Calculated properties

compound & symmetry & method & cell volume V (hexagonal axes, 240 atoms) [Å³] \\
\hline
Ba15PbZr4Ti12O48 & R3m & HSE06 & 3209 \\